{"formula": "post-perovskite ferric oxide", "sg": "Cmcm, #63", "xc": "r²SCAN+U", "unit-cell volume (Z = 4) [Å³]": 191.0}
{"formula": "Bi₄S₃Se₃", "sg": "C2/m, #12", "xc": "MACE-MPA-0+D3(BJ) (machine-learned potential)", "cell volume [Å³]": 540.2, "number of formula units Z": 2}
{"formula": "diamond (carbon)", "xc": "WC", "cell volume (8 atoms) [Å³]": 44.92, "volume per atom [Å³]": 5.615}
{"formula": "AgCr4NiS8", "sg": "F-43m", "xc": "r2SCAN", "remark": "doubtful", "unit cell volume [Å³]": 996.4, "number of formula units Z": 4, "volume per atom [Å³]": 17.79}
{"formula": "In₄BP₅", "sg": "I4̄m2, #119", "xc": "r2SCAN", "cell volume V (Z = 2) [Å³]": 450.8}
{"formula": "NdCd", "sg": "Pm3̄m, #221", "xc": "PBEsol", "cell volume V (Z = 1) [Å³]": 55.13, "volume per atom [Å³]": 27.57}
{"formula": "V₄CrC₄", "sg": "I4/m, #87", "xc": "r2SCAN", "conventional cell volume (Z = 2) [Å³]": 178.2, "volume per atom [Å³]": 9.900}
{"formula": "CdHgS2", "sg": "P3m1", "xc": "PET-MAD-S 1.6 (machine-learned potential)", "unit cell volume (4 atoms) [Å³]": 103.1}
{"formula": "TiPdGe", "sg": "F4̄3m, #216", "xc": "PET-OMat-S+D3(BJ) (machine-learned potential)", "unit cell volume [Å³]": 204.5, "number of atoms in the cell": 12, "volume per atom [Å³]": 17.04}
{"formula": "PdAu₂Sn", "sg": "F4̄3m, #216", "xc": "PBE", "unit cell volume (16 atoms) [Å³]": 297.5}
{"formula": "Pb₂ZnSe₃", "sg": "Cc, #9", "xc": "PBEsol", "conventional cell volume (Z = 4) [Å³]": 670.3}
{"formula": "Na₅Bi₄Se₉", "sg": "C2/m, #12", "xc": "r2SCAN", "unit cell volume [Å³]": 956.5, "number of atoms in the cell": 36}
{"formula": "wurtzite cadmium sulfide", "sg": "P6₃mc, #186", "xc": "PBEsol", "cell volume [Å³]": 100.3, "number of formula units Z": 2}
{"formula": "Sc₂Zr₂GeO₆(BO₃)₂", "sg": "C2, #5", "xc": "r2SCAN", "unit cell volume (38 atoms) [Å³]": 407.0}
{"formula": "LaPt2GaGe", "sg": "P4/nmm", "xc": "r2SCAN", "volume of the conventional unit cell (10 atoms) [Å³]": 194.7, "volume per atom [Å³]": 19.47}
{"formula": "HfNbC₂", "sg": "P4/mmm, #123", "xc": "PBE", "unit cell volume [Å³]": 47.50, "number of formula units Z": 1}